First-principles data

According to PBEsol, NNi2Si2Sr in I4/mmm ([100] axis strained by +3%, remaining dimensions unchanged) has a lowest optical-branch frequency at the BZ center (negative for an imaginary mode) of 126.4 1/cm. At the optB88-vdW level, SrRu2O6 in P-31m shows a lowest optical-branch frequency at the BZ center (negative for an imaginary mode) of 94.21 1/cm. At the PET-OMat-S (machine-learned potential) level, HgCd3O4 in Pmmm (+3% uniaxial strain along [010]) shows a lowest optical-branch frequency at the BZ center (negative for an imaginary mode) of 65.36 1/cm. At the r²SCAN level, NbO4Y in P2/c (P = 2.5 GPa) shows a lowest optical-branch frequency at the BZ center (negative for an imaginary mode) of 142.9 1/cm, an ε_∞ (isotropic average) of 4.571 and a polarization-averaged long-wavelength refractive index of 2.138. At the HISS level, CV2 in P-3m1 (+1.2% uniaxial strain along [11-20]) (remark: doubtful: the cells may differ in a second way, such as a distortion that only some of them made, so their differences needn't come from the stated change) shows a lowest optical-branch frequency at the BZ center (negative for an imaginary mode) of 260.6 1/cm. According to r²SCAN, Gd2MnNi2 in Immm has a lowest optical-branch frequency at the BZ center (negative for an imaginary mode) of 91.31 1/cm. According to SevenNet-l3i5 (machine-learned potential), AsB4N2P in R3m (+2.4% [11-20] uniaxial strain) has a lowest optical-branch frequency at the BZ center (negative for an imaginary mode) of 136.3 1/cm. According to PET-OMAD-S (machine-learned potential), ordered PtCd0.5Zn0.5 in Pmmm has a lowest optical-branch frequency at the BZ center (negative for an imaginary mode) of 77.11 1/cm. At the r²SCAN level, In3AlPSb3 in R3m shows a lowest optical-branch frequency at the BZ center (negative for an imaginary mode) of 30.58 1/cm. According to PET-OMat-S (machine-learned potential), Hg3NCl3 in Pm has a lowest optical-branch frequency at the BZ center (negative for an imaginary mode) of 15.11 1/cm. At the PET-OMAD-S (machine-learned potential) level, AuBr3Rb4 in Cmmm shows a lowest optical-branch frequency at the BZ center (negative for an imaginary mode) of 27.61 1/cm. According to PBEsol, Cu3S3SeV in R3m (-0.75% [11-20] uniaxial strain) has a lowest optical-branch frequency at the BZ center (negative for an imaginary mode) of 88.00 1/cm, an ε_∞ (isotropic average) of 7.941 and a polarization-averaged long-wavelength refractive index of 2.818.